With r²SCAN+rVV10, we obtain for MnCrAsF in No. 59 a lead of parallel spins over the best other order of -208 meV per magnetic atom.
With r²SCAN, we obtain for Pd6Ni2B in No. 225 a lead of parallel spins over the best other order of -96 meV per magnetic atom.